Calculated properties

Calculations on Ca1 P1 Rb1 S4 (P21/m, #11) with r²SCAN+rVV10 yield an EFG tensor eigenvalue V_zz for Rb of 3.00 ×10²¹ V/m², a quadrupole asymmetry parameter for rubidium of 0.52, a size of the Rb NMR quadrupolar coupling C_Q of 9.68 MHz, a highest-frequency Rb NQR line of 5.06 MHz, an EFG tensor eigenvalue V_zz for Ca of 1.67 ×10²¹ V/m² and a quadrupole asymmetry parameter for calcium of 0.77.
With DFT-r2SCAN, we obtain for Au3 Y1 Zn3 (R-3, #148) an EFG tensor eigenvalue V_zz for Y of 3.67 ×10²¹ V/m², a quadrupole asymmetry parameter for yttrium of 0.00, an EFG tensor eigenvalue V_zz for Zn of 5.53 ×10²¹ V/m², a quadrupole asymmetry parameter for zinc of 0.23, a size of the Zn NMR quadrupolar coupling C_Q of 16.3 MHz and a highest-frequency Zn NQR line of 4.84 MHz.